First-principles data

Task: estimate the r2SCAN with HSE06 band edges result for a missing B atom in β-Li3BN2 (defect formation energy minimized over growth conditions) (remark: further charges may be stable).
Answer: formation energy with Fermi level in mid gap 1.92 eV

Task: estimate the GGA-PBEsol result for Mn5B2 (C2/c).
Answer: magnetic moment 0.25 μB per atom

Task: estimate the LDA (VWN) result for Sn4S2Se5Te (P3m1).
Answer: density of states within about 0.4 eV of the Fermi level 0.181 states/eV per atom

Task: estimate the GGA-PBEsol result for CsAg2ScP2O8 (P-3m1).
Answer: volume 13.6 Å³ per atom

Q: What does r2SCAN+rVV10 give for Al4(P2S6)3 (C2) (calculated at 600 K)?
A: The cubic forces at classical thermal displacements percent of harmonic is 20, the four phonon percent of heat carrying phonons scattering is 7 and the tunnelling percent of conductivity is 12.

Q: What does r2SCAN+U give for MnSnTeO6 (P-31c)?
A: The electron density of states mass is 0.33 m_e, the effective density of conduction states at 300 K is 4.8e+18 per cm³, the distance to the next conduction band of its spin is 1.41 eV, the hole mass is 16 m_e, the hole density of states mass is 20 m_e and the effective density of valence states at 300 K is 2.3e+21 per cm³.

Task: estimate the HSE06 result for K2BrCl8 (P-1).
Answer: computed least direct gap 0.93 eV

Task: estimate the r2SCAN with HSE06 band edges result for Zn-site Li in wurtz-stannite Ag2ZnSiS4 (defect formation energy minimized over growth conditions) (remark: further charges may be stable).
Answer: formation energy with Fermi level at valence band top (charge +1) 1.35 eV and formation energy with Fermi level at valence band top (charge -1) 0.93 eV

Q: What does r2SCAN+rVV10 give for LaAt3 (Cmcm)?
A: The formation energy is -1.49 eV per atom.

Task: estimate the OFR2 result for Ta-site Ca (site 2 of 2) in 6R-TaS2 (on 1 of 8 sublattice sites).
Answer: density of states within about 0.4 eV of the Fermi level 0.404 states/eV per atom

Q: What does r2SCAN+rVV10 and r2SCAN give for ZnGaAlTe4 (I-4)?
A: The strongest Raman line is 105 cm-1, the strongest Raman line percent of area is 62, the strongest Raman line efficiency is 7600 ×10⁻⁹ per cm per sr, the total Raman efficiency is 12000 ×10⁻⁹ per cm per sr and the mean electronic permittivity is 8.15.

Task: estimate the r2SCAN+rVV10 result for 1T-ZrTe2 (P-3m1).
Answer: barrier to sliding 3.77 meV/Å² and barrier to sliding, at the harder gap if there are two 3.77 meV/Å²